Calculated properties

[r²SCAN] FeMnO6Sr2 (P4/mmm): volume of the unit cell = 111.0 Å³, number of formula units Z = 1
[r2SCAN+D4] (C2N2)(Cl2) (R-3m): unit cell volume (hexagonal axes) = 349.2 Å³, number of formula units Z = 3
[PBEsol] BaCuZn2 (R-3m): unit cell volume (hexagonal axes, 12 atoms) = 273.3 Å³
[r²SCAN] Hf2AlN MAX phase (P63/mmc): unit cell volume (8 atoms) = 125.0 Å³